DFT results

## V3TiLi2O8 (space group R-3m, rhombohedral)
r2SCAN+U results
spectral reflectance R(λ) at 450 nm: 12 %
spectral reflectance R(λ) at 550 nm: 13 %
spectral reflectance R(λ) at 633 nm: 8 %
spectral reflectance R(λ) at 650 nm: 9 %